Formula; Symmetry; Functional; Result
NbBrCl; P3m1; DFT-LDA; "C13 17.56 GPa; C33 47.54 GPa; C44 4.01 GPa; νH 0.351"
Sc2OSe2; C2/m; r2SCAN meta-GGA; "Sc–O nearest-neighbor distance 1.99 Å; Sc–Se nearest-neighbor distance 2.63 Å"